Simulation summary

| Crystal | Symmetry | Theory | Reflectance (450 nm) [%] | Reflectance (550 nm) [%] | Reflectance (633 nm) [%] | Reflectance (650 nm) [%] |
|---|---|---|---|---|---|---|
| MgAu2Zn2Ga2 | C2/m | r2SCAN meta-GGA | 73 | 63 | 59 | 59 |